Calculated properties

Crystal	Symmetry	Method	Energy above the convex hull [meV per atom]	Cohesive energy [eV atom⁻¹]	DOS(E_F) [per eV per atom]	Sommerfeld parameter γ from the bare DOS at E_F [mJ/(mol K²)]	Density [g cm⁻³]
CaMgRh	Pnma	r2SCAN	8	3.48	0.37	2.64	4.41